- PdCo2RuSi8 in Pmmm, no. 47: PBEsol conventional cell volume 165.3 Å³, number of atoms in the cell 12
- Mn8B3C in P422: HSE06 cell volume V 99.07 Å³, number of formula units Z 1
- RuV2 in P-3m1, no. 164: r²SCAN unit cell volume (Z = 2) 79.16 Å³
- AgSnSiGeTe4 in P2/m: PBEsol unit-cell volume 204.7 Å³, number of atoms in the cell 8
- MgCu4O3 in Immm, no. 71: r²SCAN cell volume V 185.8 Å³, number of formula units Z 2
- Sc4CoRh5Sn4 in Pm: PET-OMat-S (machine-learned potential) volume of the conventional unit cell 255.8 Å³, number of formula units Z 1, volume per atom 18.27 Å³
- CuSmBaS3 in Cmcm, no. 63: HSE06 conventional cell volume 575.0 Å³, number of formula units Z 4
- CoZnP2O7 in C2, no. 5: r²SCAN+U conventional cell volume (22 atoms) 237.4 Å³
- Au2La3 in R-3c, no. 167: HSE06 unit cell volume (hexagonal axes) 910.8 Å³, number of atoms in the cell 30
- V2CGe in R3m, no. 160: SG4 unit-cell volume (hexagonal axes, 12 atoms) 137.9 Å³, volume per atom 11.49 Å³
- RhNb2Ti2 in I4/mmm, no. 139: r²SCAN conventional cell volume (Z = 2) 163.1 Å³, volume per atom 16.31 Å³
- C5H5FIN in P2_1/m, no. 11: rVV10 volume of the unit cell 348.0 Å³, number of atoms in the cell 26